Simulation summary

## Tb5AgTl4 (space group P4/mmm)
r²SCAN results
conventional cell volume: 263.9 Å³
number of formula units Z: 1

## Mg2BiSb3O12 (space group Cmm2)
MACE-MPA-0 (machine-learned potential) results
conventional cell volume (36 atoms): 432.0 Å³

## I3Cl (space group Pmmn)
r2SCAN+rVV10 results
conventional cell volume: 298.3 Å³
number of atoms in the cell: 8

## ordered Sn0.125Si0.875C (space group P3m1)
MACE-MPA-0 (machine-learned potential) results
conventional cell volume: 179.8 Å³
number of atoms in the cell: 16

## In3Al2As3P2 (space group Cm)
HSE results
conventional cell volume: 499.4 Å³
number of atoms in the cell: 20

## RbTlGeSe3 (space group C2/m)
r2SCAN+rVV10 results
conventional cell volume: 748.8 Å³
number of formula units Z: 4
volume per atom: 31.20 Å³

## PbTaF6 (space group R-3)
HSE results
conventional cell volume (hexagonal axes, Z = 3): 484.5 Å³

## ordered ScSe0.2S0.8 (space group R-3m)
GGA-PBEsol results
conventional cell volume (hexagonal axes, 30 atoms): 526.5 Å³

## BiMg3O5 (space group P1)
r2SCAN+rVV10 results
conventional cell volume: 429.1 Å³
number of formula units Z: 4
volume per atom: 11.92 Å³

## AlSBr (space group Pna2_1)
HSE06+D3 results
conventional cell volume: 978.5 Å³
number of formula units Z: 12

## RbMgAuS2 (space group Cmme)
WC results
conventional cell volume (Z = 4): 501.6 Å³

## hexagonal Ta2N (space group P-31m)
r2SCAN+rVV10 results
conventional cell volume (9 atoms): 118.8 Å³

## In3GaAl2P3Sb2As (space group R3)
PET-OMat-S (machine-learned potential) results
conventional cell volume (hexagonal axes, Z = 3): 972.0 Å³

## Li3VS4 (space group I-42m)
r²SCAN results
conventional cell volume (16 atoms): 329.0 Å³

## NaSbSe2 (space group C2/c)
r2SCAN+rVV10 results
conventional cell volume (32 atoms): 845.8 Å³
volume per atom: 26.43 Å³

## Cs2LiPdI5 (space group P4/mmm)
r2SCAN+rVV10 results
conventional cell volume (9 atoms): 363.3 Å³
volume per atom: 40.37 Å³

## FeIr4Cd3 (space group P4/mmm)
r²SCAN results
conventional cell volume (8 atoms): 125.9 Å³

## Y5Os4Ge10 (space group P4/mbm)
r²SCAN results
conventional cell volume (38 atoms): 733.4 Å³
volume per atom: 19.30 Å³

## Tl2SnAs2Se6 (space group P-3)
r2SCAN+rVV10 results
conventional cell volume (11 atoms): 311.4 Å³

## ZnInAlO4 (space group R3m)
GGA-PBE results
conventional cell volume (hexagonal axes, Z = 3): 243.3 Å³
volume per atom: 11.59 Å³

## Ti5Fe (space group P4/mmm)
HSE results
conventional cell volume: 94.08 Å³
number of formula units Z: 1
volume per atom: 15.68 Å³

## Zr3RuPt2 (space group P4/mmm)
r2SCAN+D3(BJ)+SOC results
conventional cell volume: 107.7 Å³
number of atoms in the cell: 6

## DyMo2SbO9 (space group C2/c)
r²SCAN results
conventional cell volume (Z = 8): 1616 Å³
volume per atom: 15.54 Å³

## BeSe2 (space group C2/m)
SCAN+rVV10 results
conventional cell volume: 113.0 Å³
number of formula units Z: 2

## KScO2 (space group R-3m)
r²SCAN results
conventional cell volume (hexagonal axes): 163.8 Å³
number of atoms in the cell: 12
volume per atom: 13.65 Å³

## Ca4NAsTe (space group Cmcm)
LDA results
conventional cell volume (Z = 4): 654.2 Å³

## Sr2Ir (space group Fm-3m)
r²SCAN results
conventional cell volume: 375.1 Å³
number of formula units Z: 4

## Li2MnH4 (space group Cmmm)
r2SCANh results
conventional cell volume: 137.2 Å³
number of formula units Z: 2
volume per atom: 9.800 Å³

## BaScGeF (space group P4/nmm)
WC results
conventional cell volume (8 atoms): 196.9 Å³

## In4P2AsSb (space group P-4m2)
r²SCAN results
conventional cell volume: 228.8 Å³
number of atoms in the cell: 8

## magnesite (MgCO3) (space group R-3c)
r²SCAN results
conventional cell volume (hexagonal axes, Z = 6): 278.4 Å³
volume per atom: 9.280 Å³

## Ce4H(NH2)3N4 (space group Cm)
GGA-PBEsol results
conventional cell volume (36 atoms): 384.8 Å³
volume per atom: 10.69 Å³